tetragonal Fe5Ni3 (P4/mmm, #123) by r2SCAN -> second-largest principal plasma energy ħω_p as a fraction of the largest 1, solar absorptivity of a planar surface 36 %, visible light transmittance of a film 10 nm thick 19 %, −Re(ε)/Im(ε) at a wavelength of 633 nm 0.06, optical reflectance for 633 nm light 57 %, polarised reflectance contrast ΔR at 633 nm 5 points
tetragonal ZrMoN (P4/nmm, #129) by r2SCAN -> second-largest principal plasma energy ħω_p as a fraction of the largest 1, solar absorptivity of a planar surface 48 %, visible light transmittance of a film 10 nm thick 32 %, −Re(ε)/Im(ε) at a wavelength of 633 nm 0.00, optical reflectance for 633 nm light 43 %, polarised reflectance contrast ΔR at 633 nm 6 points